Calculated properties

TaNbGaC (P6$_3$mc); DFT (r2SCAN); number of electrons in occupied 4p states per Ga atom: 2.2; normalized first moment of the occupied Ga 4p projected density of states about E$_F$: -3.27 eV; number of electrons in occupied 2p states per C atom: 3.2; normalized first moment of the occupied C 2p projected density of states about E$_F$: -5.08 eV
FeNi$_2$PdPt (P2$_1$/m); DFT (r2SCAN); number of electrons in occupied 3d states per Fe atom: 6.5; normalized first moment of the occupied Fe 3d projected density of states about E$_F$: -3.67 eV; number of electrons in occupied 3d states per Ni atom: 8.8; normalized first moment of the occupied Ni 3d projected density of states about E$_F$: -2.30 eV; number of electrons in occupied 4d states per Pd atom: 9.3; normalized first moment of the occupied Pd 4d projected density of states about E$_F$: -3.31 eV
CaFeBN (P4/nmm); DFT (r2SCAN); number of electrons in occupied 3d states per Fe atom: 6.8; normalized first moment of the occupied Fe 3d projected density of states about E$_F$: -2.22 eV; number of electrons in occupied 2p states per B atom: 2.2; normalized first moment of the occupied B 2p projected density of states about E$_F$: -4.41 eV; number of electrons in occupied 2p states per N atom: 4.4; normalized first moment of the occupied N 2p projected density of states about E$_F$: -4.00 eV
Ti$_4$TaC$_4$ (I4/m); DFT (r2SCAN); number of electrons in occupied 3d states per Ti atom: 2.8; normalized first moment of the occupied Ti 3d projected density of states about E$_F$: -2.93 eV; number of electrons in occupied 5d states per Ta atom: 3.8; number of electrons in occupied 2p states per C atom: 3.4; normalized first moment of the occupied C 2p projected density of states about E$_F$: -3.52 eV
La$_2$PtGe$_3$ (Fmmm); DFT (r2SCAN); number of electrons in occupied 5d states per La atom: 2.1; normalized first moment of the occupied La 5d projected density of states about E$_F$: -2.48 eV; number of electrons in occupied 4f states per La atom: 0.2; normalized first moment of the occupied La 4f projected density of states about E$_F$: -2.01 eV; number of electrons in occupied 5d states per Pt atom: 9.0; normalized first moment of the occupied Pt 5d projected density of states about E$_F$: -3.72 eV
In$_2$AlMoO$_6$ (R3); r2SCAN+U; number of electrons in occupied 5s states per In atom: 0.6; occupied In 5s band centre relative to the VBM: -6.05 eV; number of electrons in occupied 5p states per In atom: 0.7; occupied In 5p band centre relative to the VBM: -4.43 eV; number of electrons in occupied 3p states per Al atom: 0.6; occupied Al 3p band centre relative to the VBM: -4.91 eV
TlScTe$_2$ (R$\bar{3}$m); r2SCAN+rVV10; number of electrons in occupied 6s states per Tl atom: 1.9; occupied Tl 6s band centre relative to the VBM: -5.91 eV; number of electrons in occupied 6p states per Tl atom: 1.1; number of electrons in occupied 3d states per Sc atom: 1.7; occupied Sc 3d band centre relative to the VBM: -3.08 eV; number of electrons in occupied 5s states per Te atom: 1.7
C24H22Cu2I2N4 (P-1); r2SCAN+rVV10; number of electrons in occupied 2p states per C atom: 2.7; occupied C 2p band centre relative to the VBM: -6.16 eV; number of electrons in occupied 5p states per I atom: 5.5; occupied I 5p band centre relative to the VBM: -2.74 eV